Simulation summary

r2SCAN+rVV10 predicts that Pa₂PI₂ (P-3m1, #164) has a degree of spin polarization of the current of -80 %.
DFT-r2SCAN gives GaLi₂Rb₃F₉ (P-3m1, #164) a degree of spin polarization of the current of -100 %.
DFT-r2SCAN predicts that TaMgTeO₆ (P-31c, #163) has a degree of spin polarization of the current of -59 %.
r2SCAN+rVV10 gives U₃Rb₂Po₆ (C2/m, #12) a degree of spin polarization of the current of 100 %.
r2SCAN+rVV10 predicts that Nb₄HfCo₂Se₁₂ (C2/m, #12) has a degree of spin polarization of the current of -14 %.